DFT results

compound; symmetry; case; method; remark; semilocal electron affinity χ = E_vac − E_C [eV]; VBM depth below vacuum (semi-local functional) [eV]
ilmenite sodium metabismuthate(0001); -; -; r2SCAN+rVV10; -; 4.35; 6.08
monoclinic Ag2Al2Se3S(110); #5; -; r2SCAN+rVV10; from the mean of two faces 0.3 eV apart; 3.94; 5.98
Sn2Si2O7; P-1; (010) surface; r2SCAN meta-GGA; -; 3.15; 6.41